Task: estimate the WC result for cubic BaTiO3 (Pm-3m).
Answer: unit cell volume (5 atoms) 63.11 Å³ and volume per atom 12.62 Å³

Task: estimate the GGA-PBEsol result for Ta<sub>2</sub>O<sub>5</sub> (No. 59).
Answer: volume of the conventional unit cell 192.9 Å³ and number of atoms in the cell 14

Q: What does BLYP give for Pd<sub>3</sub>Li<sub>2</sub>B (No. 212)?
A: The unit-cell volume (24 atoms) is 331.7 Å³.

Task: estimate the OFR2 result for C49 ZrSi<sub>2</sub>.
Answer: volume of the unit cell 198.7 Å³ and number of formula units Z 4

Task: estimate the r²SCAN result for SnCa<sub>2</sub>Sr (No. 63).
Answer: volume of the unit cell 614.7 Å³, number of formula units Z 4 and volume per atom 38.42 Å³

Task: estimate the r2SCAN+D3(BJ) result for BSe (R-3m).
Answer: conventional cell volume (hexagonal axes, Z = 6) 193.8 Å³ and volume per atom 16.15 Å³

Q: What does r²SCAN give for Zn<sub>4</sub>TaTi (No. 123)?
A: The volume of the conventional unit cell is 89.14 Å³ and the number of atoms in the cell is 6.

Task: estimate the r2SCAN+rVV10 result for Bi<sub>2</sub>AgSbO<sub>6</sub> (No. 2).
Answer: unit-cell volume 586.0 Å³ and number of atoms in the cell 40

Task: estimate the mBEEF result for PSeO (No. 139).
Answer: conventional cell volume 179.0 Å³, number of atoms in the cell 12 and volume per atom 14.92 Å³

Q: What does PET-MAD-S 1.6 (machine-learned potential) give for ZrSrO<sub>3</sub> (No. 62)?
A: The volume of the unit cell (Z = 4) is 277.2 Å³.

Q: What does PBEsol+U give for ScKSe<sub>2</sub> (No. 156)?
A: The cell volume is 111.2 Å³ and the number of formula units Z is 1.

Q: What does HSE give for cubic perovskite CaCsH<sub>3</sub>?
A: The unit-cell volume is 98.14 Å³ and the number of atoms in the cell is 5.